Simulation summary

Compound, Symmetry, Method, Result
1T-RhTe2, P-3m1, DFT (LDA), unit cell volume 69.16 Å³; number of atoms in the cell 3
monoclinic In4Tl2KRbTe4, "C2/m, no. 12", SevenNet-l3i5 (machine-learned potential), unit-cell volume 866.6 Å³; number of formula units Z 2
orthorhombic TiScNO2, "I2_12_12_1, no. 24", DFT-r2SCAN, conventional cell volume (Z = 4) 214.9 Å³
In2Ga6AsPBi6, Imm2, PET-OMat-S (machine-learned potential), unit-cell volume (32 atoms) 1029 Å³
orthorhombic HfPb2Se4, "Pbam, no. 55", HSE06+D3, unit cell volume 371.6 Å³; number of atoms in the cell 14
orthorhombic GaCe, "Cmcm, no. 63", DFT-r2SCAN, volume of the unit cell (Z = 4) 210.8 Å³
Rb3Mg2H7, I4/mmm, DFT-r2SCAN, unit cell volume 379.9 Å³; number of atoms in the cell 24
ScZrP2, P4/nmm, r2SCAN+rVV10, cell volume V (Z = 2) 147.8 Å³
rhombohedral AlCoBi2O6, "R3, no. 146", r2SCAN+U, unit-cell volume (hexagonal axes) 331.8 Å³; number of atoms in the cell 30
rhombohedral ordered SnTe0.5S1.5, "R-3m, no. 166", DFT-HSE06, "volume of the conventional unit cell (hexagonal axes, 36 atoms) 941.7 Å³"
InAlSe2Te, Cm, PBE+D3(BJ), unit cell volume (10 atoms) 254.7 Å³
Zr2RhAl3, R-3m, DFT-r2SCAN, "cell volume (hexagonal axes, 18 atoms) 307.3 Å³; volume per atom 17.07 Å³"